First-principles data

| crystal | space group | theory | result |
|---|---|---|---|
| Mg2GeSiN4 | Pmn21 | r2SCAN+rVV10 | conventional cell volume 177.0 Å³; number of formula units Z 2 |
| CuIn2Se3Cl | Cm | GGA-PBEsol | conventional cell volume (Z = 2) 376.6 Å³ |